First-principles data

We ran GGA-PBEsol on LaP2Ta (space group #166) (remark: without LO-TO splitting) and found that its ω_max(Γ) is 357 1/cm.